Simulation summary

Q: What does r²SCAN give for F3MoNa3O3 [R3, no. 146]?
A: The switching barrier upper bound is 357 meV/atom, the ideal switching field upper bound is 114 MV/cm and the non-polar reference's energy above the crystal is 357 meV/atom.